* Zn2SnSe4 [I-4]: r²SCAN and r²SCAN+rVV10 largest Pockels coefficient 5.12 pm/V, largest n3r 99.8 pm/V, largest n3r over the permittivity along the field 9.60 pm/V
* Mg2Sn2AsP3 [C2]: r²SCAN and r²SCAN+rVV10 largest Pockels coefficient 3.58 pm/V, largest n3r 87.8 pm/V, largest n3r over the permittivity along the field 8.01 pm/V
* La<sub>3</sub>CuSiS<sub>7</sub> [P6<sub>3</sub>]: r²SCAN largest Pockels coefficient 1.01 pm/V, largest n3r 16.1 pm/V, largest n3r over the permittivity along the field 1.02 pm/V
* ordered In<sub>0.5</sub>Al<sub>0.5</sub>Sb [P-4m2]: r²SCAN and r²SCAN+rVV10 largest Pockels coefficient 3.68 pm/V, largest n3r 153 pm/V, largest n3r over the permittivity along the field 11.1 pm/V
* Cu<sub>6</sub>TaVS<sub>8</sub> [P-4m2]: r²SCAN largest Pockels coefficient 0.39 pm/V, largest n3r 6.22 pm/V, largest n3r over the permittivity along the field 0.94 pm/V
* wurtzite-stannite Cu2CdGeS4 [Pmn21]: r²SCAN largest Pockels coefficient 2.95 pm/V, largest n3r 67.9 pm/V, largest n3r over the permittivity along the field 6.35 pm/V
* KNa<sub>2</sub>CuO<sub>2</sub> [I4mm]: r²SCAN largest Pockels coefficient 1.37 pm/V, largest n3r 7.81 pm/V, largest n3r over the permittivity along the field 0.78 pm/V
* Ga<sub>2</sub>SiTe [I-42d]: r²SCAN and r²SCAN+rVV10 largest Pockels coefficient 4.24 pm/V, largest n3r 181 pm/V, largest n3r over the permittivity along the field 12.5 pm/V
* Sr<sub>2</sub>ZnSbAs [Cmc2<sub>1</sub>]: r²SCAN and r²SCAN+rVV10 largest Pockels coefficient 1.55 pm/V, largest n3r 45.5 pm/V, largest n3r over the permittivity along the field 2.82 pm/V
* Rb2LiVO4 [Cmc21]: r²SCAN largest Pockels coefficient 2.99 pm/V, largest n3r 13.9 pm/V, largest n3r over the permittivity along the field 1.85 pm/V
* zinc diarsenide [I4<sub>1</sub>22]: r²SCAN largest Pockels coefficient 0.21 pm/V, largest n3r 11.5 pm/V, largest n3r over the permittivity along the field 0.58 pm/V
* Bi2ZnB2O7 [Pba2]: r²SCAN largest Pockels coefficient 1.75 pm/V, largest n3r 15.7 pm/V, largest n3r over the permittivity along the field 0.96 pm/V